Calculated properties

As on Si's site next to C on Si's site in α-quartz SiO2 (P3221) was studied in hybrid DFT (HSE06) (remark: shallow levels aren't counted), where its highest charge state in which the defect is stable equals 1 e.